DFT results

crystal  space group  functional  remark  ratio of bulk to shear moduli (K/G)  longitudinal sound velocity [km/s]  transverse sound velocity [km/s]  mean sound speed [km/s]  Debye temperature θ_D [K]  κ_ph,min [W/m-K]
Ag6Ga2Al3  No. 166  r2SCAN  metallic, and in good metals electrons carry most of the heat  4.34  4.01  1.68  1.90  222  0.63
Mg2CoTa2O8  No. 15  r²SCAN+U  -  2.23  6.03  3.19  3.57  476  1.4
Ba2Ca2Mg  No. 139  r2SCAN  metallic, and in good metals electrons carry most of the heat  1.63  3.17  1.84  2.04  168  0.29
LiMg3(PO4)(P2O7)  No. 62  r2SCAN  -  1.65  7.58  4.39  4.87  652  1.8
pyrochlore lanthanum stannate  -  r2SCAN  -  2.02  6.52  3.56  3.97  490  1.3
Zr2Se  P63/mmc  r2SCAN  metallic, and in good metals electrons carry most of the heat  2.00  5.32  2.92  3.25  346  0.79
MnFe3Si4  R3  r2SCAN  metallic, and in good metals electrons carry most of the heat  1.82  7.63  4.29  4.78  637  1.8
GeAsSe  No. 52  r²SCAN+rVV10  -  1.61  3.22  1.88  2.08  210  0.45
BaSr4Cu2N4  No. 130  r2SCAN  -  2.16  4.43  2.37  2.64  281  0.65
Co5Ni3  I-4m2  r2SCAN  metallic, and in good metals electrons carry most of the heat  2.15  6.24  3.35  3.74  506  1.5
C4H2KN5O6  P21/c  r²SCAN+rVV10  -  2.35  4.08  2.12  2.38  317  0.93
La3IrGa3Ge2  No. 189  r2SCAN  metallic, and in good metals electrons carry most of the heat  1.92  4.10  2.27  2.53  267  0.60
Li2CuSb  No. 216  r2SCAN  -  1.45  4.55  2.73  3.02  360  0.89
Cu2NiV3(PO4)6  No. 1  r²SCAN+U  -  2.90  7.38  3.59  4.03  527  1.6
SrRh4In2Ge4  I-42m  r2SCAN  metallic, and in good metals electrons carry most of the heat  1.86  5.15  2.88  3.20  357  0.85
C8H9F2N3O4  No. 4  r²SCAN+rVV10  -  2.00  4.09  2.24  2.50  361  1.1
TiMoFe4  No. 216  r2SCAN  metallic, and in good metals electrons carry most of the heat  1.69  6.14  3.53  3.92  495  1.3
Mg2Pt4Si3  No. 64  r2SCAN  metallic, and in good metals electrons carry most of the heat  3.64  4.60  2.06  2.33  277  0.78
CuPt2RhO6  No. 65  r2SCAN  metallic, and in good metals electrons carry most of the heat  4.50  5.29  2.19  2.48  331  1.1
BaRhGe  No. 129  r²SCAN+rVV10  metallic, and in good metals electrons carry most of the heat  1.59  3.12  1.83  2.03  198  0.41
Sc4SnGeC2  No. 187  r2SCAN  metallic, and in good metals electrons carry most of the heat  1.42  6.57  3.96  4.38  503  1.2
SrGa2Sb2O7  No. 155  r2SCAN  -  3.43  4.10  1.88  2.12  246  0.66
CrCoRuGa  No. 216  r2SCAN  -  1.80  6.13  3.47  3.85  494  1.3
Co2Ti3P6TeO24  R3  r²SCAN+U  -  1.84  7.03  3.95  4.40  565  1.6